Computed values

Crystal & Symmetry & System & Theory & Remark & Formation energy [eV per atom] & experiment \\
\hline
Y2NpO6 & Immm & - & r2SCAN+rVV10 & - & -3.61 & - \\
C$_{13}$H$_6$CrO$_5$ & P$\bar{1}$ & - & r2SCAN+rVV10 & - & -0.29 & - \\
Zr$_2$MgO$_5$ & Cmcm & - & DFT-PBEsol & doubtful: two programs disagree under PBEsol & -3.28 & - \\
rock salt YN & Fm$\bar{3}$m & - & PET-OMATPES (a learned potential that was trained on r2SCAN), at its own relaxed structure and not DFT's & - & -1.98 & formation enthalpy = -71.5 kcal/mol (fcc, 298 K) \\
ScTiN2 & R-3m & no spin & DFT-r2SCAN & - & -2.06 & - \\
Cr$_2$Ce$_3$N$_6$ & I4/mmm & - & DFT-r2SCAN & - & -1.34 & - \\
C$_{28}$H$_{28}$N$_4$O$_2$S$_2$ & P$\bar{1}$ & - & r2SCAN+rVV10 & - & -0.07 & - \\
ordered Sr$_{1.75}$Ca$_{0.25}$Ni & P1 & - & DFT-HSE06 & doubtful: it includes the strain energy of another functional's geometry & 0.00 & - \\
K6PbBr8 & R-3 & - & r2SCAN+rVV10 & - & -1.77 & - \\
Mg$_2$Pt$_4$Y$_3$Ca & C2 & - & DFT-HSE06 & - & -1.10 & - \\
La6P4SeS & C2/m & - & DFT-r2SCAN & - & -2.06 & - \\
Sn$_2$PdCu$_3$Ag$_2$ & Pm & - & DFT-r2SCAN & - & -0.03 & - \\
InTiZrHf & P4/nmm & - & DFT-r2SCAN & - & -0.18 & - \\
wurtzite BeO & P6$_3$mc & - & optB86b-vdW & - & -2.93 & formation enthalpy = -145.4 kcal/mol (α, 298 K) \\
TaN & P-62m & - & DFT-r2SCAN & - & -1.37 & TaN (phase not stated): formation enthalpy = -251 kJ/mol, or -1.301 eV/atom (single crystal, 298 K) \\
Cu$_3$Si & Fm$\bar{3}$m & - & DFT-r2SCAN & - & -0.01 & Cu3Si (phase not stated): formation enthalpy = -13.6 kJ/mol \\
Ag2ScGaSSe3 & P1 & - & PET-OMat-S (machine-learned potential) & - & -0.73 & - \\
ordered MgHf$_{0.5}$Ti$_{0.5}$O$_3$ & R3 & - & rSCAN & - & -3.40 & - \\
Al$_3$CuZr$_2$ & R$\bar{3}$m & - & DFT-r2SCAN & - & -0.57 & - \\
type-II clathrate Na$_3$Si$_{17}$ & - & - & r2SCANh & - & 0.01 & - \\
Fe$_2$Ca$_2$CP$_2$ & C2/m & - & DFT-r2SCAN & - & -0.67 & - \\
Ca2AuP & Fm-3m & - & DFT (LDA) & - & -0.98 & - \\
Pt$_3$OsCe$_2$Si$_4$ & P$\bar{4}$m2 & - & DFT-r2SCAN & - & -1.10 & - \\
Ag$_5$Te$_2$Se & C2/c & - & DFT (LDA) & doubtful: it includes the strain energy of another functional's geometry & 0.16 & - \\